r²SCAN+rVV10 run on silver(001) on top of osmium diboride (110) finished: work of separation W_sep = 2.47 J m⁻², work of adhesion (lesser of the work of separation and twice the metal surface energy) = 2.47 J m⁻², Young contact angle θY = 25 degrees, equilibrium interfacial distance d0 = 2.04 Å
r²SCAN+rVV10 run on Fm-3m KI(100) on P2/c InTaO4(010) finished: work of separation W_sep = 0.754 J m⁻², shortest nearest-neighbor distance across the interface = 2.75 Å, interface dipole potential = -1.24 eV
r²SCAN+rVV10 run on zinc telluride (110)/magnesium oxide (100) interface finished: work of separation W_sep = 0.249 J m⁻², shortest nearest-neighbor distance across the interface = 3.27 Å, interface dipole potential = 0.234 eV
r²SCAN+rVV10 run on LuPd(110)/YGe(111) interface finished: work of separation W_sep = 2.20 J m⁻², shortest nearest-neighbor distance across the interface = 2.82 Å, ΔΦ (LuPd relative to YGe) = -0.30 eV
r²SCAN+rVV10 run on scandium oxide (100)/calcium oxide (100) interface finished: work of separation W_sep = 1.19 J m⁻², shortest nearest-neighbor distance across the interface = 1.97 Å, interface dipole potential = 0.95 eV
r²SCAN+rVV10 run on Ag3PSe4(010)/copper indium diselenide (101) interface finished: work of separation W_sep = 0.324 J m⁻², shortest nearest-neighbor distance across the interface = 2.35 Å, interface dipole potential = -0.156 eV
r²SCAN+rVV10 run on Cmcm ScSi(010) on R-3m PtCoO2(01-12), fit 2 finished: work of separation W_sep = 2.47 J m⁻², shortest nearest-neighbor distance across the interface = 1.95 Å, ΔΦ (ScSi relative to PtCoO2) = -2.37 eV
r²SCAN+rVV10 run on indium nitride (11-20)/strontium hydride bromide (001) interface finished: work of separation W_sep = 0.82 J m⁻², shortest nearest-neighbor distance across the interface = 2.71 Å, interface dipole potential = -0.36 eV